Simulation summary

With r2SCAN+U and HSE06, we obtain for Y2V2O7 (space group P-1) a clamped-ion dielectric permittivity ε(∞) of 4.41, an ionic contribution to the dielectric constant of 8.45, an optical refractive index of 2.10, a Δn of 0.521, an optical reflectivity at photon energies below E_g of 0.126 and an α_e of 20.3 Å³ per formula unit.
With DFT-r2SCAN, we obtain for LaMgPt₂Al₂ (space group P3̄m1, trigonal) a minimum platinum–aluminum bond distance d_min of 2.54 Å, a minimum magnesium–aluminum bond distance d_min of 2.82 Å and a minimum lanthanum–platinum bond distance d_min of 3.31 Å.
With DFT-r2SCAN, we obtain for Np2Rh3Ir3 (space group Pmmm) an average Bader volume per Np atom of 16.0 Å^3, an average Bader volume per Rh atom of 15.4 Å^3 and an average Bader volume per Ir atom of 17.6 Å^3.
Calculations on Cs₂TlPbF₆ (space group Fm3̄m, cubic) with r2SCAN+rVV10 yield a magnetic moment per atom of 0.00 μB per atom.
Calculations on Mg₂WRh₅B₂ (space group P4/mbm, tetragonal) with DFT-r2SCAN yield an atomic volume of 13.1 Å³ per atom.
With DFT-HSE06, we obtain for substitutional rhenium on the aluminum site in amorphous Al₄₀O₆₀ (remark: this method failed its lab check; a learned potential made the glass) a site-to-site standard deviation of the ε(+3/+2) transition level relative to the valence band maximum of 0.47 eV, a site-to-site standard deviation of the ε(+2/+1) transition level relative to the valence band maximum of 0.42 eV, a site-to-site standard deviation of the ε(+1/0) transition level relative to the valence band maximum of 0.22 eV and a site-to-site standard deviation of the ε(0/-1) transition level relative to the valence band maximum of 0.57 eV.
With DFT-r2SCAN, we obtain for substitutional fluorine on the oxygen site in amorphous Hf₁₈.₁₈N₁₈.₁₈O₄₅.₄₅Si₁₈.₁₈ (averaged over sites, E_F = E_VBM, relative to F₂ and O₂ molecules) (remark: the same calculation in HSE06 failed its lab check in oxides; a learned potential made the glass) a formation energy E^f[X^q] at q = +1 of -1.55 eV, a formation energy E^f[X^q] at q = 0 of 1.54 eV and a formation energy E^f[X^q] at q = -1 of 4.19 eV.
Calculations on SrGeF (space group R3̄m, rhombohedral) with DFT-r2SCAN yield a CBM effective mass of 0.09 mₑ.
With DFT-r2SCAN, we obtain for CdPtF₆ (space group R3̄, rhombohedral) an electron Fröhlich coupling constant of 5.06, a polaron binding energy for electrons of 217 meV, a Fröhlich electron-phonon coupling parameter for holes of 6.27 and an average ħω_LO of 40 meV.
Calculations on RhOF (space group Pmmn, orthorhombic) with DFT-HSE06 yield a calculated smallest direct gap of 2.11 eV and a calculated band gap with SOC of 2.13 eV.
Calculations on C8H4K2O4 (space group P21/c) with r2SCAN+rVV10 yield a CBM effective mass of 6.90 mₑ.
Calculations on substitutional fluorine on the oxygen site in Ba₃P₆O₆N₈ (space group P3̄, trigonal) with r2SCAN with HSE06 band edges (remark: further charges may be stable) yield a zero-phonon line for hole capture in charge state 0 of 3.20 eV, a relaxation energy E_rel (hole capture, initial charge 0) of 2.60 eV, a mean phonon energy E_ph for capture of a hole by the 0 charge state of 47 meV, a lower limit of the Huang-Rhys parameter for hole capture at q = 0 of 55.2 and a classical energy barrier for hole capture by multiphonon emission at charge 0 of 0.04 eV.